CsCl-type MnNi (evaluated at temperature T = 600 K) was studied in DFT-r2SCAN, where its cubic anharmonicity of the forces at classical thermal amplitudes as a percentage of the harmonic term equals 19, its Γ_4ph as a percentage of Γ_total for heat-carrying phonons equals 24 and its tunnelling contribution as a percentage of thermal conductivity equals 1.
Within r2SCAN+rVV10, the cesium sodium sulfide CsNaS (space group No. 129) (evaluated at temperature T = 300 K) is found to have a cubic anharmonicity of the forces at classical thermal amplitudes as a percentage of the harmonic term of 24, a Γ_4ph as a percentage of Γ_total for heat-carrying phonons of 14 and a tunnelling contribution as a percentage of thermal conductivity of 5.
Within r2SCAN+U, MnGeO4 (space group No. 65) (evaluated at temperature T = 600 K) is found to have a cubic anharmonicity of the forces at classical thermal amplitudes as a percentage of the harmonic term of 16, a Γ_4ph as a percentage of Γ_total for heat-carrying phonons of 8 and a tunnelling contribution as a percentage of thermal conductivity of 2.
SrZrSi2O7 (space group P21/c) (at 300 K) was studied in DFT-r2SCAN, where its cubic anharmonicity of the forces at classical thermal amplitudes as a percentage of the harmonic term equals 13, its Γ_4ph as a percentage of Γ_total for heat-carrying phonons equals 10 and its tunnelling contribution as a percentage of thermal conductivity equals 15.
Within DFT-r2SCAN, La5Y3O12 (space group I212121) (at 600 K) is found to have a cubic anharmonicity of the forces at classical thermal amplitudes as a percentage of the harmonic term of 21, a Γ_4ph as a percentage of Γ_total for heat-carrying phonons of 5 and a tunnelling contribution as a percentage of thermal conductivity of 24.
Within r2SCAN+U, MnSc2VO6 (space group P1) (at 300 K) is found to have a cubic anharmonicity of the forces at classical thermal amplitudes as a percentage of the harmonic term of 16, a Γ_4ph as a percentage of Γ_total for heat-carrying phonons of 5 and a tunnelling contribution as a percentage of thermal conductivity of 6.
Ba2ZnSbP (space group No. 11) (evaluated at temperature T = 300 K) was studied in r2SCAN+rVV10, where its cubic anharmonicity of the forces at classical thermal amplitudes as a percentage of the harmonic term equals 21, its Γ_4ph as a percentage of Γ_total for heat-carrying phonons equals 12 and its tunnelling contribution as a percentage of thermal conductivity equals 4.
Within DFT-r2SCAN, CaGeF6 (space group R-3) (at 300 K) is found to have a cubic anharmonicity of the forces at classical thermal amplitudes as a percentage of the harmonic term of 17, a Γ_4ph as a percentage of Γ_total for heat-carrying phonons of 31 and a tunnelling contribution as a percentage of thermal conductivity of 20.